At the HSE level, scheelite LuNbO4 in I41/a (+2.4% biaxial strain in the (001) plane) shows a mean atomic volume of 12 Å³ per atom.
According to r²SCAN, MgNbCo2 in Fm-3m has an absorptive part of the interband relative permittivity at 3 eV of 22 and an absorptive part of the interband relative permittivity at 5 eV of 6.5.